DFT results

At the r²SCAN+U level, MnVO(PO<sub>4</sub>) (P-1) (absolute temperature 600 K) shows a lattice thermal conductivity of 3.6 W/(m K), an isotopically pure lattice thermal conductivity of 3.6 W/(m K), a lattice thermal conductivity in 100 nm grains of 3.0 W/(m K), a lattice thermal diffusivity of 1.1 mm²/s, an isochoric heat capacity of 3.18 MJ/(m³ K) and a heat capacity weighted anharmonic linewidth percent of frequency of 3.0.
According to r²SCAN+rVV10, Na3InCl6 (P-31c) (at 300 K) has a lattice thermal conductivity of 0.93 W/(m K), an isotopically pure lattice thermal conductivity of 0.93 W/(m K), a lattice thermal conductivity in 100 nm grains of 0.79 W/(m K), a lattice thermal diffusivity of 0.59 mm²/s, an isochoric heat capacity of 1.58 MJ/(m³ K) and a heat capacity weighted anharmonic linewidth percent of frequency of 6.1.
At the r2SCAN level, tetragonal barium tungstate (absolute temperature 300 K) shows a lattice thermal conductivity of 2.5 W/(m K), an isotopically pure lattice thermal conductivity of 2.5 W/(m K), a lattice thermal conductivity in 100 nm grains of 1.9 W/(m K), a lattice thermal diffusivity of 1.3 mm²/s, an isochoric heat capacity of 1.91 MJ/(m³ K) and a heat capacity weighted anharmonic linewidth percent of frequency of 2.4. In the lab, it shows a thermal conductivity of 3 W/(m K) (tetragonal).
According to r²SCAN+U, InV<sub>2</sub>O<sub>6</sub> (P-1) (absolute temperature 300 K) has a lattice thermal conductivity (a) of 4.9 W/(m K), a lattice thermal conductivity (b) of 3.9 W/(m K) and a lattice thermal conductivity (c) of 5.8 W/(m K).
According to r²SCAN+rVV10, RbBiTe<sub>2</sub> (R-3m) (absolute temperature 300 K) has a lattice thermal conductivity (a) of 1.7 W/(m K), a lattice thermal conductivity (b) of 1.7 W/(m K) and a lattice thermal conductivity (c) of 1.4 W/(m K).
According to r²SCAN+U, Cr(PO4)F (C2/c) (at 600 K) has a lattice thermal conductivity (a) of 3.4 W/(m K), a lattice thermal conductivity (b) of 3.3 W/(m K) and a lattice thermal conductivity (c) of 4.2 W/(m K).
At the r²SCAN+rVV10 level, Al<sub>2</sub>SbAs (I-42d) (absolute temperature 600 K) shows a lattice thermal conductivity of 17 W/(m K), an isotopically pure lattice thermal conductivity of 18 W/(m K), a lattice thermal conductivity in 100 nm grains of 7.5 W/(m K), a lattice thermal diffusivity of 11 mm²/s, an isochoric heat capacity of 1.56 MJ/(m³ K) and a heat capacity weighted anharmonic linewidth percent of frequency of 0.68.
According to r2SCAN, PrYbS<sub>3</sub> (Cmcm) (absolute temperature 600 K) (remark: metallic, and in good metals electrons carry most of the heat; the lattice part leaves out scattering by electrons, so may be too high) has a lattice thermal conductivity of 1.4 W/(m K), an isotopically pure lattice thermal conductivity of 1.4 W/(m K), a lattice thermal conductivity in 100 nm grains of 1.1 W/(m K), a lattice thermal diffusivity of 0.81 mm²/s, an isochoric heat capacity of 1.73 MJ/(m³ K) and a heat capacity weighted anharmonic linewidth percent of frequency of 3.9.
At the r2SCAN level, lithium orthotitanate (Li<sub>4</sub>TiO<sub>4</sub>) (Cmcm) (absolute temperature 600 K) shows a lattice thermal conductivity (a) of 4.9 W/(m K), a lattice thermal conductivity (b) of 4.2 W/(m K) and a lattice thermal conductivity (c) of 5.8 W/(m K).
According to r²SCAN+rVV10, CdGaSbS (R3m) (absolute temperature 600 K) has a lattice thermal conductivity of 5.1 W/(m K), an isotopically pure lattice thermal conductivity of 5.1 W/(m K), a lattice thermal conductivity in 100 nm grains of 2.9 W/(m K), a lattice thermal diffusivity of 3.3 mm²/s, an isochoric heat capacity of 1.52 MJ/(m³ K) and a heat capacity weighted anharmonic linewidth percent of frequency of 2.5.
At the r²SCAN+rVV10 level, BaAg2ZrS4 (I222) (at 300 K) shows a lattice thermal conductivity (a) of 0.72 W/(m K), a lattice thermal conductivity (b) of 0.63 W/(m K) and a lattice thermal conductivity (c) of 0.64 W/(m K).
At the r²SCAN+rVV10 level, RbPrTe4 (P4/nbm) (at 300 K) shows a lattice thermal conductivity of 1.2 W/(m K), an isotopically pure lattice thermal conductivity of 1.2 W/(m K), a lattice thermal conductivity in 100 nm grains of 0.94 W/(m K), a lattice thermal diffusivity of 1.1 mm²/s, an isochoric heat capacity of 1.11 MJ/(m³ K) and a heat capacity weighted anharmonic linewidth percent of frequency of 2.4.
At the r²SCAN+U level, CaCrO(AsO<sub>4</sub>) (C2/c) (absolute temperature 300 K) shows a lattice thermal conductivity of 4.6 W/(m K), an isotopically pure lattice thermal conductivity of 4.6 W/(m K), a lattice thermal conductivity in 100 nm grains of 3.6 W/(m K), a lattice thermal diffusivity of 1.8 mm²/s, an isochoric heat capacity of 2.55 MJ/(m³ K) and a heat capacity weighted anharmonic linewidth percent of frequency of 2.4.
At the r²SCAN+rVV10 level, SrAl<sub>2</sub>Se<sub>4</sub> (Cccm) (absolute temperature 600 K) shows a lattice thermal conductivity (a) of 2.2 W/(m K), a lattice thermal conductivity (b) of 1.0 W/(m K) and a lattice thermal conductivity (c) of 0.93 W/(m K).
According to r2SCAN, Y<sub>3</sub>NiAlS<sub>7</sub> (P6<sub>3</sub>) (absolute temperature 600 K) has a lattice thermal conductivity of 1.1 W/(m K), an isotopically pure lattice thermal conductivity of 1.1 W/(m K), a lattice thermal conductivity in 100 nm grains of 0.98 W/(m K), a lattice thermal diffusivity of 0.58 mm²/s, an isochoric heat capacity of 1.98 MJ/(m³ K) and a heat capacity weighted anharmonic linewidth percent of frequency of 4.3.
According to r2SCAN, Gd<sub>2</sub>MoO<sub>6</sub> (C2/c) (absolute temperature 300 K) has a lattice thermal conductivity of 2.6 W/(m K), an isotopically pure lattice thermal conductivity of 2.7 W/(m K), a lattice thermal conductivity in 100 nm grains of 2.1 W/(m K), a lattice thermal diffusivity of 1.1 mm²/s, an isochoric heat capacity of 2.43 MJ/(m³ K) and a heat capacity weighted anharmonic linewidth percent of frequency of 2.5.